Calculated properties

r²SCAN gives BaRh<sub>2</sub>SnP [I4mm] a V<sub>zz</sub> at the Sn nucleus of -9.59 ×10²¹ V/m², a quadrupole asymmetry parameter for tin of 0.00, a V<sub>zz</sub> at the P nucleus of -1.13 ×10²¹ V/m² and a quadrupole asymmetry parameter for phosphorus of 0.00.